{"compound": "UVI6", "space_group": "C2/m", "method": "HSE06", "sizes of the largest moments within atomic spheres (V) [μB]": 2.63, "sizes of the largest moments within atomic spheres (U) [μB]": 2.09}
{"compound": "Y₂VO₅", "space_group": "C2/c", "method": "HSE06", "sizes of the largest moments within atomic spheres (V) [μB]": 0.71}
{"compound": "MnHfTiO₆", "space_group": "P4₂nm", "method": "HSE06", "sizes of the largest moments within atomic spheres (Mn) [μB]": 2.64}
{"compound": "Na6AlF12", "space_group": "R-3", "method": "HSE06", "sizes of the largest moments within atomic spheres (F) [μB]": 0.49}
{"compound": "Na₂SbF₆", "space_group": "P4₂/mnm", "method": "HSE06", "sizes of the largest moments within atomic spheres (Sb) [μB]": 0.18}
{"compound": "NaMoO(P₂O₇)", "space_group": "P2₁2₁2₁", "method": "HSE06", "sizes of the largest moments within atomic spheres (Mo) [μB]": 0.42}
{"compound": "CaCoP₂O₇", "space_group": "P1̄", "method": "HSE06", "sizes of the largest moments within atomic spheres (Co) [μB]": 2.67}
{"compound": "K₃CoO₃", "space_group": "P6₃/m", "method": "HSE06", "sizes of the largest moments within atomic spheres (Co) [μB]": 2.72, "sizes of the largest moments within atomic spheres (O) [μB]": 0.32}
{"compound": "Cs4CaNi3F12", "space_group": "R-3m", "method": "HSE06", "sizes of the largest moments within atomic spheres (Ni) [μB]": 1.76}
{"compound": "Ho₃ReO₇", "space_group": "C222₁", "method": "HSE06", "remark": "4f moments left out", "sizes of the largest moments within atomic spheres (Re) [μB]": 0.87}
{"compound": "Li₄CuCo₅O₁₂", "space_group": "C2/m", "method": "HSE06", "sizes of the largest moments within atomic spheres (Co) [μB]": 1.03, "sizes of the largest moments within atomic spheres (Cu) [μB]": 0.57, "sizes of the largest moments within atomic spheres (O) [μB]": 0.14}
{"compound": "Li₂AgPtF₈", "space_group": "Cmmm", "method": "HSE06", "sizes of the largest moments within atomic spheres (Ag) [μB]": 0.58, "sizes of the largest moments within atomic spheres (F) [μB]": 0.11}
{"compound": "Fr₂Np₂O₇", "space_group": "C2/m", "method": "HSE06", "sizes of the largest moments within atomic spheres (Np) [μB]": 0.85}
{"compound": "CrVMo₂O₆", "space_group": "R3", "method": "HSE06", "sizes of the largest moments within atomic spheres (Cr) [μB]": 2.44, "sizes of the largest moments within atomic spheres (Mo) [μB]": 1.65, "sizes of the largest moments within atomic spheres (V) [μB]": 1.51}
{"compound": "Cs₄AcO₄", "space_group": "C2/m", "method": "HSE06", "sizes of the largest moments within atomic spheres (O) [μB]": 0.44}
{"compound": "PdBr4Cl", "space_group": "P-1", "method": "HSE06", "sizes of the largest moments within atomic spheres (Pd) [μB]": 0.49, "sizes of the largest moments within atomic spheres (Br) [μB]": 0.20}
{"compound": "Sr2Cu2CoO7", "space_group": "P1", "method": "HSE06", "sizes of the largest moments within atomic spheres (Co) [μB]": 2.42, "sizes of the largest moments within atomic spheres (O) [μB]": 0.19, "sizes of the largest moments within atomic spheres (Cu) [μB]": 0.17}
{"compound": "FeSeCl₇", "space_group": "P1", "method": "HSE06", "sizes of the largest moments within atomic spheres (Fe) [μB]": 3.91, "sizes of the largest moments within atomic spheres (Cl) [μB]": 0.18}
{"compound": "CaAg₂NiF₆", "space_group": "Pmmn", "method": "HSE06", "sizes of the largest moments within atomic spheres (Ni) [μB]": 1.76}
{"compound": "Na₂AgNiO₄", "space_group": "P2/m", "method": "HSE06", "sizes of the largest moments within atomic spheres (Ni) [μB]": 1.00}
{"compound": "CuMoTeO₆", "space_group": "P4̄2₁m", "method": "HSE06", "sizes of the largest moments within atomic spheres (Cu) [μB]": 0.81}
{"compound": "Ni2NbBO6", "space_group": "Pnma", "method": "HSE06", "sizes of the largest moments within atomic spheres (Ni) [μB]": 1.71}
{"compound": "Na₂Li₂IrO₄", "space_group": "C2/m", "method": "HSE06", "sizes of the largest moments within atomic spheres (Ir) [μB]": 0.52}
{"compound": "NiSe₂O₅", "space_group": "C2/c", "method": "HSE06", "sizes of the largest moments within atomic spheres (Ni) [μB]": 1.74}
{"compound": "Ni₅SiS₂", "space_group": "I4/mmm", "method": "HSE06", "sizes of the largest moments within atomic spheres (Ni) [μB]": 0.67}
{"compound": "K₂MgCrF₆", "space_group": "I4/mmm", "method": "HSE06", "sizes of the largest moments within atomic spheres (Cr) [μB]": 3.14}
{"compound": "Sr₂YFe₂AlO₇", "space_group": "Ima2", "method": "HSE06", "sizes of the largest moments within atomic spheres (Fe) [μB]": 3.30}
{"compound": "NaFeIn₂F₆", "space_group": "Fm3̄m", "method": "HSE06", "sizes of the largest moments within atomic spheres (Fe) [μB]": 4.12}
{"compound": "Ag₄AuF₅", "space_group": "Immm", "method": "HSE06", "sizes of the largest moments within atomic spheres (Ag) [μB]": 0.26}
{"compound": "CaVO₃", "space_group": "P1̄", "method": "HSE06", "sizes of the largest moments within atomic spheres (V) [μB]": 0.77}
{"compound": "BaLa₄Mn₅O₁₅", "space_group": "C2/m", "method": "HSE06", "sizes of the largest moments within atomic spheres (Mn) [μB]": 3.38}
{"compound": "In₂CrSnBr₆", "space_group": "P1̄", "method": "HSE06", "sizes of the largest moments within atomic spheres (Cr) [μB]": 3.54}